Calculated properties

Zr6Ni20P13 (P-6) was studied in r²SCAN, where its permittivity at 633 nm (ε1) equals 2.4 and its permittivity at 633 nm (ε2) equals 18. Within r²SCAN, BiAgPd₁₄ (#123) is found to have a permittivity at 633 nm (ε1) of -12 and a permittivity at 633 nm (ε2) of 20. Within r2SCAN+rVV10, BiSb₅SeTe₈ (#8) (remark: doubtful) is found to have a mean electron effective mass of 0.16 electron masses. La2GdO3 (P-3m1) was studied in Meep, on r2SCAN, where its wire-grid extinction ratio at 365 nm equals 6.0 dB and its wire-grid transmittance at 365 nm equals 50 %.